We ran r²SCAN on BiBa₂SbO₆ (No. 12) and found that its density ρ is 7.41 g cm⁻³, its energy above the convex hull of competing phases is -42 meV atom⁻¹ and its atomisation energy per atom is 4.83 eV/atom. When Ti₂CSn MAX phase (ε_[0001] = -2%, uniaxial) is calculated with GGA-PBEsol, the volume per atom is 14.4 Å³ per atom. When Lu (P63/mmc) (at 4 GPa) is calculated with PET-MAD-S 1.6 (machine-learned potential), the lowest zone-center optical phonon frequency (negative if imaginary) is 56.35 cm⁻¹. We ran r²SCAN on Cd₂PtSr (No. 63) and found that its density ρ is 8.77 g cm⁻³, its energy above the convex hull of competing phases is -18 meV atom⁻¹, its atomisation energy per atom is 3.01 eV/atom and its DOS(E_F) is 0.50 per eV per atom.